| Compound | Space group | System | Functional | Result |
|---|---|---|---|---|
| orthorhombic Ti2NiO5 | Cmcm | (110) surface plane, top layer 2 O, then O | r2SCAN+U | magnetic moment within the atomic spheres of the uppermost Ni atoms 1.65 μ_B |
| tetragonal CuO (cupric oxide) | P42/mmc | (112) surface plane, top layer CuO, then CuO | DFT (r2SCAN) | magnetic moment within the atomic spheres of the uppermost Cu atoms 0.51 μ_B |
| triclinic CuSeO4·5H2O | P-1 | (011) surface plane, top layer O (out of OH2), then 2 H (out of OH2) and H | r2SCAN+rVV10 | magnetic moment within the atomic spheres of the uppermost Cu atoms 0.74 μ_B |
| triclinic Ce3CI5 | P-1 | (010) surface plane, top layer I, then I and CeI | DFT (r2SCAN) | magnetic moment within the atomic spheres of the uppermost Ce atoms 1.14 μ_B |
| hexagonal InNiLa3S7 | P63 | (10-10) surface plane, top layer a half layer of Ni, then S | DFT (r2SCAN) | magnetic moment within the atomic spheres of the uppermost Ni atoms 1.28 μ_B |
| hexagonal VS (vanadium monosulfide) | P63/mmc | (10-12) surface plane, top layer S, then 2 V | DFT (r2SCAN) | magnetic moment within the atomic spheres of the uppermost V atoms 2.20 μ_B |
| LaMnCoGe2 | I-4m2 | (001) surface, ending in half a plane of La over Ge | DFT (r2SCAN) | magnetic moment within the atomic spheres of the uppermost Mn atoms 3.51 μ_B; magnetic moment within the atomic spheres of the uppermost Co atoms 1.72 μ_B |
| monoclinic iron germanide | - | (010) surface plane, top layer FeGe, then FeGe | DFT (r2SCAN) | magnetic moment within the atomic spheres of the uppermost Fe atoms 2.75 μ_B |